Simulation summary

Compound & Space group & System & Functional & Remark & Result \\
\hline
CdAs$_2$ (cadmium diarsenide) & P4$_1$2$_1$2 & neutral arsenic vacancy defect (site 1 of 2), As-rich case, periodic cell with 24 atoms & DFT-LDA & doubtful: it includes the strain energy of another functional's geometry & formation enthalpy 1.9 eV \\
Y3Cu2In3 & P-62m & - & r²SCAN & - & calculated band-gap energy 0.0 eV \\